Task: estimate the HSE06 result for green phase BaSm₂CuO₅ (remark: 4f levels left out).
Answer: calculated energy band gap 3.7 eV

Task: estimate the HSE06 result for MgTi2N (C2/m).
Answer: calculated energy band gap 0.0 eV

Q: What does HISS give for orthorhombic Cd₉Li (Pmmm, orthorhombic)?
A: The calculated energy band gap is 0.0 eV.

Task: estimate the HSE06 result for monoclinic Mg₄Co₅Te₃O₁₈ (C2/c, monoclinic).
Answer: calculated energy band gap 3.2 eV